First-principles data

- Sc6O4Se5 [C2/m], temperature: 300: Boltzmann equation in r2SCAN+rVV10 mean lattice thermal conductivity in r2SCAN with dispersion forces at 300 K 4.12 W/(m K), lattice thermal conductivity in its worst direction at 300 K by the Boltzmann equation in r2SCAN 2.67 W/(m K), ratio of the best direction's lattice thermal conductivity to the worst's at 300 K by the Boltzmann equation in r2SCAN 2.41, mean width of the phonons, as a share of their frequency, in r2SCAN with dispersion forces at 300 K 1.8 %, share of the lattice thermal conductivity that is tunnelling between modes at 300 K by the Boltzmann equation in r2SCAN 6.43 %
- zinc-blende beryllium selenide, temperature: 300: Boltzmann equation in r2SCAN+rVV10 mean lattice thermal conductivity in r2SCAN with dispersion forces at 300 K 105.3 W/(m K), lattice thermal conductivity in its worst direction at 300 K by the Boltzmann equation in r2SCAN 105.32 W/(m K), ratio of the best direction's lattice thermal conductivity to the worst's at 300 K by the Boltzmann equation in r2SCAN 1.00, mean width of the phonons, as a share of their frequency, at 300 K by the Boltzmann equation in r2SCAN 0.18 %, share of the lattice thermal conductivity that is tunnelling between modes at 300 K by the Boltzmann equation in r2SCAN 0.35 %